At the HSE06 with r2SCAN's spin-orbit shift level, LaOCl/BiITe bilayer shows a computed upper sheet's gap of 5.90 eV.